DFT results

compound	symmetry	case	method	remark	result
orthorhombic K3CmO3	Imma	-	r2SCAN shifted to the HSE06 gap	-	static refractive index n(0) 1.80; electronic dielectric constant 3.24; real part of the complex refractive index at 589 nm 1.91; birefringence Δn at long wavelengths 0.083; Δn at 589 nm 0.073; optical absorption edge at 1 μm⁻¹ (direct transitions only) 2.11 eV
monoclinic Tl2Ac2PaS6	C2/m	-	r2SCAN+rVV10	-	valence band effective density of states Nv at room temperature 8.1e+20 cm⁻³; VB1–VB2 splitting in the spin channel of the VBM 1.76 eV; energy separation between the spin-up and spin-down valence-band maxima 1.70 eV
Zr2FeAl3	P63/mmc	-	r²SCAN	metallic, and in good metals electrons carry most of the heat	B/G ratio 1.32; P-wave velocity VP 6.83 km s⁻¹; vt 4.19 km s⁻¹; average acoustic velocity 4.63 km s⁻¹; θD 536 K; minimum lattice contribution to the thermal conductivity 1.3 W/m-K
tetragonal Mg5Hf	P4/mmm	-	r²SCAN	-	bulk elastic modulus 49 GPa
Na3La2NdTe6	C2/m	-	r2SCAN+rVV10	-	shortest Nd–Te distance 3.18 Å; shortest La–Te distance 3.22 Å; shortest Na–Te distance 3.24 Å
monoclinic LaZrNbN3	P21/m	-	r²SCAN	-	worst-axis ρ0λ 52.9 ×10⁻¹⁶ Ω m²
triclinic In2Ga6AsSe7	P1	long dopant–dopant distance	PBEsol+D3(BJ)	doubtful: it includes the strain energy of another functional's geometry	energy of the pair relative to the two isolated defects 0.018 eV
hexagonal close-packed lutetium	-	-	revPBE+D3	-	magnetic moment per atom 0.0 μB/atom
monoclinic Cu3ScAl2O6	C2/m	-	r²SCAN	-	calculated band-gap energy 2.4 eV
tetragonal YMg30VO32	P4/mmm	-	r2SCAN+U	-	D(EF) 0.027 per eV per atom
trigonal GaAlN2	P3m1	Cr-for-Ga substitution	r2SCAN with HSE06 band edges	-	unpaired electron count at charge +3 0.00; unpaired electron count at charge +2 1; unpaired electron count at charge +1 2; unpaired electron count at charge 0 3; unpaired electron count at charge -1 4
MgAs4	P41212	Mg vacancy, in the growth that favours it most	r2SCAN with HSE06 band edges	further charges may be stable	energy of defect formation with the Fermi level at the gap centre 1.55 eV
tetragonal NaAgAl2S4	I-4	under biaxial strain of -2% in the (001) plane	r²SCAN	-	frequency of the lowest Γ-point optical mode (negative values denote imaginary frequencies) 58.26 cm⁻¹
orthorhombic AgMnTaS4	Imma	-	r²SCAN	-	C44 25.2 GPa; C55 30.6 GPa; C66 8.5 GPa
Sc3PdZn2	P-3m1	-	r²SCAN	-	shortest Sc–Zn distance 2.85 Å; shortest Sc–Pd distance 2.86 Å
monoclinic ScTiFeSi2	C2/m	-	r²SCAN	-	C44 92.2 GPa; C55 82.0 GPa; C66 106 GPa; C15 0.2 GPa; C25 0.3 GPa; C35 8.8 GPa
monoclinic Mn2NbV3O12	C2/m	-	r2SCAN+U	-	2p-projected electron count per O site in the occupied bands 4.8; centroid of the occupied O 2p PDOS (E_VBM = 0) -3.90 eV
hexagonal ScAlSi	P-62m	-	r²SCAN	-	plasma frequency 2.56 eV; rms band velocity at the Fermi level 3.35 ×10⁵ m/s; resistivity–mean free path product (ρλ) 26.7 ×10⁻¹⁶ Ω m²; smallest intraband plasma frequency 2.37 eV; largest intraband plasma frequency 2.91 eV; ρλ along the most favorable axis 22.1 ×10⁻¹⁶ Ω m²
zircon-type gadolinium vanadate	-	-	revPBE	-	enthalpy of formation -2.9 eV per atom
tetragonal CaIrPtGe2	P4/nmm	-	r²SCAN	-	average QTAIM charge of Ca 1.46 e; average QTAIM charge of Ir -0.85 e; average QTAIM charge of Pt -1.32 e; average QTAIM charge of Ge 0.36 e
orthorhombic Sr2SnS4	Ama2	N-for-S substitution, Wyckoff site 4b, x = 0.25, y = 0.07, z = 0.81, growth conditions minimizing the defect formation energy	r2SCAN+rVV10 with HSE06 band edges	-	energy of defect formation with the Fermi level at the gap centre 3.24 eV
tetragonal Ta9Ir8AuGa2Ge7	I-4m2	-	r²SCAN	-	shear elastic modulus 82 GPa; elastic modulus (E) 218 GPa
hexagonal SrY3Ru	P63/mmc	-	r²SCAN	-	EFG Vzz (Ru) -9.97 ×10²¹ V/m²; EFG asymmetry (Ru) 0.00; magnitude of the Ru quadrupole coupling constant 111 MHz; highest ν_NQR(Ru) 33.3 MHz
tetragonal MnHg3Se4	P-42m	-	r2SCAN+rVV10	-	largest atomic spin magnetic moment 4.398 Bohr magnetons
orthorhombic NbPdPt6	Fmmm	-	r²SCAN	-	shortest Nb–Pt distance 2.76 Å; NN Pt–Pt separation 2.77 Å; shortest Nb–Pd distance 2.79 Å
hexagonal GdYF6	P-6	-	r²SCAN	-	magnetic moment per atom 0.9 μB/atom
YB3O6	Ibam	interstitial O	r2SCAN with HSE06 band edges	further charges may be stable	zero-phonon line for electron capture in charge state -1 4.73 eV; E_rel (e⁻ capture at q = -1) 1.70 eV; vertical emission energy for radiative electron capture by the -1 state 3.03 eV; 300 K emission peak width (FWHM) for capture of a CBM electron by the -1 charge state 0.98 eV
Ag3RhCo6	P3m1	-	MACE-MPA-0 (machine-learned potential)	-	bulk elastic modulus 152 GPa
tetragonal YAgGa5	P4/mmm	-	r²SCAN	metallic, and in good metals electrons carry most of the heat	B/G ratio 2.63; P-wave velocity VP 4.04 km s⁻¹; vt 2.03 km s⁻¹; average acoustic velocity 2.28 km s⁻¹; θD 252 K; minimum lattice contribution to the thermal conductivity 0.63 W/m-K
tetragonal aluminum tantalate (AlTaO4)	I41md	Ta-on-Al antisite	r2SCAN with HSE06 band edges	-	(2+/+) defect level above the top of the valence band 3.35 eV; (2+/+) defect level below the bottom of the conduction band 0.92 eV; (+/0) defect level above the top of the valence band 3.55 eV; (+/0) defect level below the bottom of the conduction band 0.73 eV; (0/-) defect level above the top of the valence band 3.88 eV
monoclinic PbGe	Cm	lattice fixed to that of SnGe	LDA	-	density of states N(E) averaged over approximately EF ± 0.2 eV 0.373 states/eV per atom
Ir2HfSi	Cmcm	-	r²SCAN	metallic, and in good metals electrons carry most of the heat	electronic thermal conductivity κe at room temperature estimated using the Wiedemann-Franz law 13 W/m-K; B/G ratio 2.54; P-wave velocity VP 4.92 km s⁻¹; vt 2.50 km s⁻¹; average acoustic velocity 2.80 km s⁻¹; θD 336 K; minimum lattice contribution to the thermal conductivity 0.90 W/m-K